Calculated properties

## Cr₃Ga in P4/mmm
HSE results
calculated band gap: 0.00 eV

## WGa₄ in Im3̄m
HSE results
calculated band gap with spin-orbit coupling: 0.00 eV